Computed values

According to r²SCAN, CrB-type YGe [No. 63] (ε_[100] = -1.2%, uniaxial) has a lowest optical phonon at the zone centre (negative if imaginary) of 109.7 cm⁻¹.

According to r²SCAN, HfPdPtZn [No. 119] has a volume of 15.8 Å³/atom.